Computed values

CdAl2SeTe3 (P1, triclinic) by r2SCAN+D3(BJ)-ATM -> cell volume V 215.0 Å³, number of formula units Z 1, volume per atom 30.72 Å³
TiAl6 (C2/m, monoclinic) by HSE06 hybrid DFT -> cell volume V (14 atoms) 229.8 Å³
HgMg2Zn2SeTe4 (Cm, monoclinic) by GGA-PBEsol -> cell volume V 1203 Å³, number of formula units Z 4
Ca3AuIn3Si2 (P-62m, hexagonal) by PET-MAD-S 1.6 (machine-learned potential) -> cell volume V 207.7 Å³, number of atoms in the cell 9